| Compound | Space group | Theory | Result |
|---|---|---|---|
| trigonal Ta₆CN | No. 163 | r2SCAN | mean Bader effective charge Q_B of Ta 0.67 e; mean Bader effective charge Q_B of C -2.12 e; mean Bader effective charge Q_B of N -1.89 e |
| orthorhombic Sc₂Ir₅B₄ | No. 69 | r2SCAN | mean Bader effective charge Q_B of Sc 1.71 e; mean Bader effective charge Q_B of Ir -0.79 e; mean Bader effective charge Q_B of B 0.13 e |
| orthorhombic Nb₃V₂Mo | No. 65 | r2SCAN | mean Bader effective charge Q_B of Nb 0.14 e; mean Bader effective charge Q_B of V 0.19 e; mean Bader effective charge Q_B of Mo -0.79 e |
| orthorhombic BaCuP | No. 63 | r2SCAN+rVV10 | mean Bader effective charge Q_B of Ba 1.38 e; mean Bader effective charge Q_B of Cu -0.08 e; mean Bader effective charge Q_B of P -1.30 e |
| CaBi4Cu3O12 | Im-3 | r2SCAN+U | mean Bader effective charge Q_B of Ca 1.65 e; mean Bader effective charge Q_B of Bi 2.24 e; mean Bader effective charge Q_B of Cu 1.15 e; mean Bader effective charge Q_B of O -1.17 e |
| cubic TlCuCr₄Se₈ | No. 216 | r2SCAN | mean Bader effective charge Q_B of Tl 0.76 e; mean Bader effective charge Q_B of Cu 0.49 e; mean Bader effective charge Q_B of Cr 1.27 e; mean Bader effective charge Q_B of Se -0.79 e |
| tetragonal La₂MgAg₄Ga₃ | No. 115 | r2SCAN | mean Bader effective charge Q_B of La 1.55 e; mean Bader effective charge Q_B of Mg 1.44 e; mean Bader effective charge Q_B of Ag -0.94 e; mean Bader effective charge Q_B of Ga -0.26 e |
| cubic YNi₇O₁₂ | No. 204 | r2SCAN+U | mean Bader effective charge Q_B of Y 2.28 e; mean Bader effective charge Q_B of Ni 1.47 e; mean Bader effective charge Q_B of O -1.05 e |